Calculated properties

derived from a search for surface states (r²SCAN) predicts that triclinic CuBe2AlTe3Se [P1] (remark: may differ on a face or cut of like energy) has a surface band gap as a percentage of the bulk gap at the semi-local level of 69 %.
r2SCAN meta-GGA gives Sc4InSnN [Cmcm] a solar absorptivity of the opaque material of 50 %, a visible light transmittance of a 10 nm film of 32 %, a width of the photon-energy range with hyperbolic dispersion of 0.00 eV and an average interband contribution to Im(ε) in the 800–2500 nm range of 25.
r²SCAN+U+rVV10 gives monoclinic NaTl2CrBr6 [P21/c] a ⟨V_Bader⟩(Na) of 9.2 Å3, a ⟨V_Bader⟩(Tl) of 31.2 Å3, a ⟨V_Bader⟩(Cr) of 10.2 Å3 and a ⟨V_Bader⟩(Br) of 34.9 Å3.
GGA-PBEsol predicts that rhombohedral perovskite LaNiO3 has a density of states within about 0.2 eV of the Fermi energy of 0.392 states/eV per atom.
r²SCAN+rVV10 gives monoclinic ZnC2H6 [P21/c] a ΔE_hull of 156 meV/atom, a cohesive energy (E_coh) of 3.52 eV atom⁻¹ and a crystal density of 1.92 g cm⁻³.
r²SCAN+rVV10 gives monoclinic Ba3Sn2S7 [P21/c] a formation energy per atom of -1.56 eV atom⁻¹.
r2SCAN meta-GGA gives cubic Sc3AlO [Pm-3m] a density of states at the Fermi energy of 0.64 per eV per atom.
r2SCAN meta-GGA predicts that monoclinic Ca3In2Ge4 [C2/m] has a per-atom electron population of the occupied Ge(4p) states of 3.4 and a mean energy of the filled germanium 4p states measured from the Fermi level of -2.71 eV.
r2SCAN meta-GGA gives tetragonal Ag4Au4Sn [I4/mmm] an Ag 4d partial density of states at the Fermi level per eV per Ag atom of 0.047, an Au 5d partial density of states at the Fermi level per eV per Au atom of 0.076, a Sn 5s partial density of states at the Fermi level per eV per Sn atom of 0.099 and a Sn 5p partial density of states at the Fermi level per eV per Sn atom of 0.56.
r²SCAN with spin–orbit coupling gives n-type carriers in monoclinic Ga2AlAsTe3 [Cm] (remark: The undoped crystal's own electrons and holes change the coefficient by 10 μV/K or more up to 10¹⁸ per cm³ at 600 K and up to 10¹⁹ at 900 K, and the second set's often at heavier doping and lower temperature too. Those values hang on the gap, and on giving electrons and holes the same relaxation time. r2SCAN usually makes a gap too narrow. HSE06 gives these bands a gap of 0.75 eV) a maximum PF/τ at 300 K of 9.9 ×10¹⁰ W/(m K² s), a maximum PF/τ at 600 K of 30 ×10¹⁰ W/(m K² s) and a maximum PF/τ at 900 K of 54 ×10¹⁰ W/(m K² s).
r2SCAN meta-GGA gives orthorhombic Pd2PtZn2 [Cmmm] a modulus of the zinc nuclear quadrupole coupling e²Qq/h of 3.46 MHz and a position of the highest-frequency peak in the zinc NQR spectrum of 1.02 MHz.
r²SCAN with spin–orbit coupling predicts that electrons in CdGaPS [R3m] has a (S²σ/τ)_max at T = 600 K subject to abs(S) ≥ 100 μV/K of 3.9 ×10¹⁰ W/(m K² s).
r²SCAN+rVV10 gives amorphous Si69Mg31 oxynitride with 64% N (remark: a learned potential made the glass) an isochoric specific heat capacity from harmonic phonons at 100 K of 0.216 J g⁻¹ K⁻¹, an isochoric specific heat capacity from harmonic phonons at 150 K of 0.382 J g⁻¹ K⁻¹, an isochoric specific heat capacity from harmonic phonons at 200 K of 0.527 J g⁻¹ K⁻¹, an isochoric specific heat capacity from harmonic phonons at 250 K of 0.650 J g⁻¹ K⁻¹, an isochoric specific heat capacity from harmonic phonons at 300 K of 0.751 J g⁻¹ K⁻¹ and an isochoric specific heat capacity from harmonic phonons at 400 K of 0.898 J g⁻¹ K⁻¹.
r2SCAN meta-GGA predicts that cubic YHO [F-43m] has a ⟨V_Bader⟩(Y) of 12.8 Å3, a ⟨V_Bader⟩(O) of 15.2 Å3 and a ⟨V_Bader⟩(H) of 8.7 Å3.
PBE0 gives monoclinic Dy2SiO5 [C2/c] (remark: 4f levels left out) a theoretical lowest direct bandgap of 7.09 eV.
r2SCAN meta-GGA gives trigonal Cu3CeBi2 [P-3m1] a mean atomic volume of 21.4 Å3/atom.